{"formula": "TlPdF3", "sg": "Pm-3m", "xc": "r2SCAN", "density [g/cm³]": 7.49, "cohesive energy [eV/atom]": 3.37, "measured": "density 7.67 g/cm³ (perovskite, X-ray)"}
{"formula": "KBe2F5", "sg": "P31m", "xc": "r2SCAN", "density [g/cm³]": 2.56, "energy above competing phases [meV/atom]": 21, "cohesive energy [eV/atom]": 5.01}